Task: estimate the PET-OMat-S+D3(BJ) (machine-learned potential) result for CaINSr [R-3m, #166].
Answer: cell volume V (hexagonal axes) 580.8 Å³ and number of atoms in the cell 24

Q: What does DFT (r2SCAN) give for Zr2Mo3O10 [P-1]?
A: The cell volume V (30 atoms) is 345.3 Å³.

Task: estimate the EAM (force field) result for FeNi2Pt4 [Immm, #71].
Answer: cell volume V (Z = 2) 182.9 Å³

Task: estimate the DFT (r2SCAN) result for BiOsSe [P2_1/c, #14].
Answer: cell volume V (Z = 4) 256.7 Å³

Q: What does PET-MAD-S 1.6 (machine-learned potential) give for Hg4MgSe5 [I-4m2, #119]?
A: The cell volume V is 581.4 Å³ and the number of formula units Z is 2.

Task: estimate the DFT (r2SCAN) result for In2Ga3AlAs6 [P1].
Answer: cell volume V 589.7 Å³ and number of atoms in the cell 24

Task: estimate the DFT (LDA) result for As2Ca4CsRb3Sb2 [I4mm, #107].
Answer: cell volume V 858.8 Å³ and number of formula units Z 2

Task: estimate the hybrid DFT (HSE06) result for AlF6LiMg [P312, #149].
Answer: cell volume V (9 atoms) 96.30 Å³